DFT results

In<sub>3</sub>Lu (#221) was studied in MS2, where its total magnetic moment per formula unit equals 0.00 μB. SnBeCu<sub>2</sub>Te<sub>4</sub> (#121) was studied in DFT (r2SCAN), where its magnetic moment equals 0.00 μB per formula unit. V2AgB2 (Cmcm) was studied in DFT-PBE, where its net moment per formula unit equals 0.00 μB. Within DFT-PBE, AuPa<sub>2</sub> (#166) is found to have a net magnetic moment of 0.00 μB per formula unit. ZrVF6 (P63/mmc) was studied in r2SCAN+U, where its net magnetic moment equals 0.00 μB per formula unit. ZrB<sub>12</sub> (zirconium dodecaboride) (#225) was studied in DFT (r2SCAN), where its net magnetic moment equals 0.00 μB per formula unit. MoTaCa<sub>2</sub>O<sub>6</sub> (#12) was studied in r2SCAN+U, where its net magnetic moment equals 0.00 μB/formula unit. Within DFT (r2SCAN), Fe<sub>9</sub>LaSi<sub>4</sub> (#140) is found to have a total spin moment of 21.69 μB/formula unit. Within r2SCAN+rVV10, SnTl<sub>2</sub>S<sub>3</sub> (#62) is found to have a net moment per formula unit of 0.00 μB. MnZrSrBaO<sub>6</sub> (#47) was studied in PW91 (remark: not the ground state), where its total spin moment per formula unit equals 3.0 μB. Co<sub>2</sub>BaSi (#59) was studied in TM (remark: another spin order may be lower), where its net moment per formula unit equals 2.89 μB. Within DFT (r2SCAN), NiFeSi<sub>2</sub> (#4) (remark: the magnetic order is undecided) is found to have a total magnetic moment per formula unit of 0.00 μB. Rh4Ni (R-3m) was studied in WC, where its total spin moment equals 0.78 μB/formula unit. Ga<sub>6</sub>Fe<sub>6</sub>Sc (#71) was studied in DFT (r2SCAN), where its total magnetic moment equals 12.96 μB per formula unit. Rh<sub>4</sub>Ru<sub>3</sub>P<sub>4</sub> (#187) was studied in DFT (r2SCAN) (remark: the magnetic order is undecided), where its net magnetisation per formula unit equals 0.00 μ_B. Within DFT-PBEsol, NiMnY<sub>2</sub>O<sub>6</sub> (#187) (remark: another spin order may be lower) is found to have a magnetic moment per formula unit of 3.76 μB. Ba<sub>3</sub>P<sub>2</sub>Se<sub>8</sub> (#14) was studied in r2SCAN+rVV10, where its total spin moment equals 0.00 μB/formula unit. C<sub>3</sub>AsN<sub>3</sub>F<sub>8</sub> (#15) was studied in HSE06+D3, where its magnetic moment equals 0.00 μB per formula unit. Na<sub>2</sub>ZnSiO<sub>4</sub> (sodium zinc orthosilicate) (#7) was studied in DFT (r2SCAN), where its magnetic moment per formula unit equals 0.00 μB. tetragonal CaWMnP2 (I-4m2) was studied in DFT-PBEsol (remark: another spin order may be lower), where its net moment per formula unit equals 2.26 μB. LiZnCl3 (C2/m) was studied in r2SCAN+rVV10, where its total spin moment equals 0.00 μB/formula unit. Within DFT-PBE, cubic cesium lead bromide (#221) is found to have a magnetic moment of 0.00 μB per formula unit. Al<sub>8</sub>MoW<sub>3</sub> (#21) was studied in DFT (r2SCAN), where its net magnetic moment equals 0.00 μB per formula unit. Within DFT (r2SCAN), OsLi<sub>6</sub>O<sub>6</sub> (#148) is found to have a total spin moment of 0.00 μB/formula unit.